At the r²SCAN level, Heusler Co2MnSi in Fm-3m shows a calculated E_g (insulating spin channel) of 1.65 eV.